First-principles data

Calculations on Zn6Sb3As [R-3m, rhombohedral] with r2SCAN yield a unit cell volume (hexagonal axes) of 703.7 Å³ and a number of atoms in the cell of 30.

Calculations on Sr3TaN3 [Cmcm] with PBEsol yield a unit cell volume (28 atoms) of 548.5 Å³.

Calculations on Y6ZrTe8 [P-1, triclinic] with r2SCAN yield a unit cell volume of 453.6 Å³ and a number of atoms in the cell of 15.

With PBEsol, we obtain for Ti2NbRu3 [Cmmm, orthorhombic] a unit cell volume (24 atoms) of 349.8 Å³.

Calculations on sodium bromate [P2_13, cubic] with B3LYP yield a unit cell volume of 312.8 Å³ and a number of atoms in the cell of 20.

Calculations on Cs2Ge2Cl3Br3 [P-4m2] with PBE yield a unit cell volume (10 atoms) of 330.6 Å³.

With PBE, we obtain for Sn [R-3m] a unit cell volume (hexagonal axes, 3 atoms) of 87.76 Å³.

With HSE06, we obtain for BaSrAu4Ag2Zn4 [C2/m, monoclinic] a unit cell volume of 525.2 Å³ and a number of atoms in the cell of 24.

With r2SCAN, we obtain for silicon(IV) oxide [I4_1/amd, tetragonal] a unit cell volume of 102.6 Å³, a number of atoms in the cell of 12 and a volume per atom of 8.546 Å³.

Calculations on Mn4As2S [Pmmn, orthorhombic] with r2SCAN yield a unit cell volume of 290.1 Å³, a number of atoms in the cell of 14 and a volume per atom of 20.72 Å³.

With r2SCAN, we obtain for Cs4TlCa3F12 [Im-3m] a unit cell volume of 764.8 Å³ and a number of atoms in the cell of 40.

Calculations on Hf2ZnC [P6_3/mmc, hexagonal] with PBEsol yield a unit cell volume (Z = 2) of 127.6 Å³.

With r²SCAN+U, we obtain for RbMnF4 [R-3, rhombohedral] a unit cell volume (hexagonal axes, 54 atoms) of 876.4 Å³.

With SevenNet-l3i5 (machine-learned potential), we obtain for MnPbSb2O8 [Cmmm, orthorhombic] a unit cell volume of 312.7 Å³ and a number of atoms in the cell of 24.

Calculations on Na2MgH4 [I4/mmm, tetragonal] with LDA yield a unit cell volume (14 atoms) of 163.6 Å³.

With r2SCAN, we obtain for Sr3MgGa [Cmcm, orthorhombic] a unit cell volume (Z = 4) of 735.2 Å³.